Computed values

compound, symmetry, case, theory, remark, result
Li2BaSiS4, I-42m, -, PBEsol, -, single-crystal elastic constant C13 29.66 GPa; single-crystal elastic constant C33 60.55 GPa; single-crystal elastic constant C44 21.83 GPa; Voigt-Reuss-Hill Poisson ratio ν_VRH 0.280; longitudinal wave speed c_L in a polycrystal 5.028 km s⁻¹; isotropic aggregate V_S 2.779 km s⁻¹
MoGeO2, C2/m, -, PBEsol, doubtful: it relaxed to a cell whose proportions differ from the given one's by over 8%, single-crystal elastic constant C13 46.25 GPa; single-crystal elastic constant C33 408.8 GPa; single-crystal elastic constant C44 48.29 GPa; Voigt-Reuss-Hill Poisson ratio ν_VRH 0.278; longitudinal wave speed c_L in a polycrystal 6.156 km s⁻¹; isotropic aggregate V_S 3.413 km s⁻¹
RbLi2ScAs2, P-3m1, -, LDA, -, single-crystal elastic constant C13 25.50 GPa; single-crystal elastic constant C33 62.29 GPa; single-crystal elastic constant C44 23.80 GPa; Voigt-Reuss-Hill Poisson ratio ν_VRH 0.228; longitudinal wave speed c_L in a polycrystal 4.571 km s⁻¹; isotropic aggregate V_S 2.712 km s⁻¹
LaNi2Ga, R-3m, -, PBEsol, -, "single-crystal elastic constant C13 58.85 GPa; single-crystal elastic constant C33 127.8 GPa; single-crystal elastic constant C44 21.40 GPa; polarization-averaged intraband plasma energy 4.770 eV; bare in-plane plasma frequency ω_p,ab 5.234 eV; ħω_p,c 3.672 eV"
WRu2In, P4/mmm, -, HSE06, -, single-crystal elastic constant C13 156.6 GPa; single-crystal elastic constant C33 231.4 GPa; single-crystal elastic constant C44 102.6 GPa; Voigt-Reuss-Hill Poisson ratio ν_VRH 0.308; longitudinal wave speed c_L in a polycrystal 4.676 km s⁻¹; isotropic aggregate V_S 2.463 km s⁻¹
Cu2AuIn, P4/mmm, -, r2SCAN, -, single-crystal elastic constant C13 122.9 GPa; single-crystal elastic constant C33 140.1 GPa; single-crystal elastic constant C44 62.73 GPa; Voigt-Reuss-Hill Poisson ratio ν_VRH 0.378; longitudinal wave speed c_L in a polycrystal 3.863 km s⁻¹; isotropic aggregate V_S 1.711 km s⁻¹
V2MnPd9, P4/mmm, on the lattice of Nb2MnPd9, r2SCAN, -, single-crystal elastic constant C13 114.2 GPa; single-crystal elastic constant C33 191.0 GPa; single-crystal elastic constant C44 87.90 GPa; max. atomic spin moment m_s 4.377 μB; Voigt-Reuss-Hill Poisson ratio ν_VRH 0.304; longitudinal wave speed c_L in a polycrystal 4.694 km s⁻¹
RuRhPt2, P4/mmm, -, r2SCAN, -, single-crystal elastic constant C13 229.2 GPa; single-crystal elastic constant C33 419.1 GPa; single-crystal elastic constant C44 168.6 GPa; Voigt-Reuss-Hill Poisson ratio ν_VRH 0.301; longitudinal wave speed c_L in a polycrystal 5.254 km s⁻¹; isotropic aggregate V_S 2.802 km s⁻¹
VCuAl2, P4/mmm, -, PBEsol, -, "single-crystal elastic constant C13 102.5 GPa; single-crystal elastic constant C33 220.8 GPa; single-crystal elastic constant C44 105.8 GPa; polarization-averaged intraband plasma energy 4.098 eV; bare in-plane plasma frequency ω_p,ab 3.989 eV; ħω_p,c 4.307 eV"
CaBeAsH, P3m1, -, r2SCAN, -, single-crystal elastic constant C13 26.01 GPa; single-crystal elastic constant C33 107.7 GPa; single-crystal elastic constant C44 53.10 GPa; Voigt-Reuss-Hill Poisson ratio ν_VRH 0.179; longitudinal wave speed c_L in a polycrystal 6.320 km s⁻¹; isotropic aggregate V_S 3.950 km s⁻¹
MgScAg2, P4/mmm, on the lattice of MgYAg2, PBEsol, -, single-crystal elastic constant C13 37.08 GPa; single-crystal elastic constant C33 66.68 GPa; single-crystal elastic constant C44 31.62 GPa; Voigt-Reuss-Hill Poisson ratio ν_VRH 0.281; longitudinal wave speed c_L in a polycrystal 3.664 km s⁻¹; isotropic aggregate V_S 2.023 km s⁻¹
CrAl4, I4/m, spins ferromagnetic, PBEsol, -, single-crystal elastic constant C13 101.8 GPa; single-crystal elastic constant C33 143.7 GPa; single-crystal elastic constant C44 65.64 GPa; max. atomic spin moment m_s 0.459 μB; Voigt-Reuss-Hill Poisson ratio ν_VRH 0.389; longitudinal wave speed c_L in a polycrystal 6.495 km s⁻¹
ZrSi2O6, P-31m, -, PBEsol, -, single-crystal elastic constant C13 158.7 GPa; single-crystal elastic constant C33 385.5 GPa; single-crystal elastic constant C44 154.9 GPa; Voigt-Reuss-Hill Poisson ratio ν_VRH 0.265; longitudinal wave speed c_L in a polycrystal 9.689 km s⁻¹; isotropic aggregate V_S 5.477 km s⁻¹
ScGa3Al4N8, P3m1, -, PBEsol, -, single-crystal elastic constant C13 104.6 GPa; single-crystal elastic constant C33 343.5 GPa; single-crystal elastic constant C44 67.93 GPa; Voigt-Reuss-Hill Poisson ratio ν_VRH 0.291; longitudinal wave speed c_L in a polycrystal 8.393 km s⁻¹; isotropic aggregate V_S 4.558 km s⁻¹